At the HSE level, a (110) slab of HgMg3S4 (space group Pmn2_1) (terminated by HgS over MgS, from the bulk band edges) shows a surface ionisation energy of 7.0 eV.
At the GGA-PBEsol level, NiRu2Hf3 (space group P4/mmm) shows an electronic DOS in a window of about ±0.2 eV centered on the Fermi energy of 0.680 states/eV per atom, a Hill-averaged shear modulus G_H of 78.08 GPa, a Young's modulus (Voigt–Reuss–Hill average) of 206.4 GPa, a second-order elastic constant C11 of 327.0 GPa, a second-order elastic constant C12 of 127.1 GPa and a second-order elastic constant C13 of 140.3 GPa.